Al₂CaSr₅O₈F₂ (Fmm2) / r2SCAN / m_e*[001] 0.43 mₑ / effective mass of electrons along the crystallographic a axis 0.43 mₑ / electron effective mass along [010] 0.44 mₑ
Zr2TaSe (P4/nmm) / r2SCAN / bulk modulus B 57 GPa